Computed values

SnGe4Pb7 (#156) | DFT-LDA | volume of the unit cell (12 atoms): 311.8 Å³ | volume per atom: 25.99 Å³
TaVPd10 (#12) | DFT (PBEsol) | cell volume V: 349.2 Å³ | number of formula units Z: 2
Cu3SbTe4 (#42) | DFT (PBEsol) | unit-cell volume (Z = 4): 868.1 Å³ | volume per atom: 27.13 Å³
Y3Mg2RhIr2In (#38) | r2SCAN meta-GGA | cell volume: 373.1 Å³ | number of atoms in the cell: 18
YTiIr2 (#123) | DFT-LDA | unit cell volume: 65.78 Å³ | number of formula units Z: 1 | volume per atom: 16.45 Å³
BaYBi (I4/mmm) | PET-OMAD-S (machine-learned potential) | unit cell volume (12 atoms): 435.1 Å³
anhydrite (CaSO4) | r2SCAN meta-GGA | cell volume V (Z = 4): 304.7 Å³
Fe2NiZnP (P4/mmm) | SOGGA (remark: not the ground state) | unit cell volume (5 atoms): 68.40 Å³
TaSn3SSe7 (#156) | HSE06+D3(BJ) | unit-cell volume (Z = 1): 277.7 Å³
U2SiAs (#63) | r2SCAN meta-GGA | unit-cell volume (16 atoms): 384.3 Å³ | volume per atom: 24.02 Å³
LaYW2N6 (Amm2) | r2SCAN meta-GGA | unit-cell volume (20 atoms): 289.6 Å³
Mg3Zr4NbN8 (R-3m) | r2SCAN meta-GGA | unit cell volume (hexagonal axes, Z = 3): 542.4 Å³
K2ThSnS4 (#10) | r2SCAN meta-GGA | unit cell volume (8 atoms): 225.1 Å³
BaSrTi2O6 (#160) | DFT (PBE) | unit cell volume (hexagonal axes, 30 atoms): 385.4 Å³
Ti2GaN (#194) | BLYP | cell volume V: 108.8 Å³ | number of formula units Z: 2
Mg2Zn2Al (#127) | PET-OMAD-S (machine-learned potential) | volume of the conventional unit cell: 179.2 Å³ | number of formula units Z: 2